DFT results

Q: What does r²SCAN give for the iron iridium gallium silicide Fe4Ir2GaSi in P-4m2?
A: The absorptive part of the interband relative permittivity at 3 eV is 12 and the absorptive part of the interband relative permittivity at 5 eV is 10.

Task: estimate the HSE result for C5H8N4O2 in Pca2_1.
Answer: calculated minimum direct band gap 6.40 eV and calculated Eg (with SOC) 6.40 eV

Q: What does r2SCANh give for the barium strontium titanium oxide BaSr3Ti4O12 in P4/mmm?
A: The formation energy from the elements is -3.5 eV atom⁻¹.

Task: estimate the r2SCAN+SOC result for BaMg6Ag4 intermetallic in P-6m2.
Answer: average DOS within approximately ±0.4 eV of the Fermi level 0.513 states/eV per atom

Task: estimate the PBE0 result for CaPbTl2Se2Br2 in R3m.
Answer: calculated bandgap 2.3 eV

Q: What does DFT-LDA give for Mg2Zn2SeTe3 in P-4m2?
A: The formation energy from the elements is -0.6 eV atom⁻¹.

Q: What does r²SCAN give for the europium carbide EuC10 in Im-3?
A: The unscreened plasma frequency is 0.85 eV, the root-mean-square Fermi velocity is 2.36 ×10⁵ m/s, the ρ0 × λ is 171 ×10⁻¹⁶ Ω m² and the spin polarization P of the electric current is 27 %.

Q: What does r2SCAN+rVV10 give for amorphous Si0.59Ge0.3B0.11Ox (remark: a learned potential made the glass)?
A: The mass per unit volume is 2.576 g/cc, the Young's modulus is 47.143 GPa, the average coordination number of the cations is 3.887, the mean bond distance is 1.637 Å and the formation energy is -2.531 eV atom⁻¹.